compound & space group & method & remark & net moment [μB/formula unit] \\
\hline
Ba2RuFeSe6 & Fm-3m & LDA & another spin order may be lower & 4.13 \\
Ti4Mo2ZnGe & P4/mmm & r²SCAN & - & 0.00 \\
SmMgSb & I4/mmm & r²SCAN & 4f moments left out & 0.00 \\
Co$_{5}$Ge$_{2}$ & No. 185 & r²SCAN & - & 6.39 \\
Li4Ni3Zn3 & R3m & r²SCAN & - & 0.00 \\
CrFe3O6 & R3 & PBE & other calculations of this phase find no net moment & 7.47 \\
BiHgSrNa & No. 38 & r²SCAN+rVV10 & - & 0.00 \\
RhSn$_{12}$Ge$_{2}$TaO$_{32}$ & No. 69 & HSE06 & - & 0.00 \\